| Formula | Symmetry | Method | Result |
|---|---|---|---|
| La6IrTe5 | C2/m, monoclinic | r2SCAN+rVV10 | number of 5d electrons per lanthanum atom in filled states 2.1; centre of gravity of the occupied La 5d states with respect to the Fermi energy -2.78 eV; number of 4f electrons per lanthanum atom in filled states 0.2; centre of gravity of the occupied La 4f states with respect to the Fermi energy -2.34 eV; number of 5d electrons per iridium atom in filled states 7.9; centre of gravity of the occupied Ir 5d states with respect to the Fermi energy -2.75 eV |
| C6H20CuMnO16 | P-1, triclinic | r2SCAN+U+rVV10 | number of 3d electrons per copper atom in filled states 9.2; copper 3d band centre (filled states only, valence band top at zero) -1.98 eV; number of 3d electrons per manganese atom in filled states 5.2; manganese 3d band centre (filled states only, valence band top at zero) -1.93 eV; number of 1s electrons per hydrogen atom in filled states 0.4; hydrogen 1s band centre (filled states only, valence band top at zero) -7.36 eV |
| LaCuZnAl2 | Imm2, orthorhombic | DFT (r2SCAN) | number of 3d electrons per zinc atom in filled states 9.9; centre of gravity of the occupied Zn 3d states with respect to the Fermi energy -7.20 eV; number of 3p electrons per aluminum atom in filled states 2.5; centre of gravity of the occupied Al 3p states with respect to the Fermi energy -2.62 eV |
| sphalerite-type CdTe | - | r2SCAN+rVV10 | number of 4d electrons per cadmium atom in filled states 10; cadmium 4d band centre (filled states only, valence band top at zero) -8.31 eV; number of 5s electrons per tellurium atom in filled states 1.9; tellurium 5s band centre (filled states only, valence band top at zero) -10.76 eV; number of 5p electrons per tellurium atom in filled states 5.1; tellurium 5p band centre (filled states only, valence band top at zero) -1.99 eV |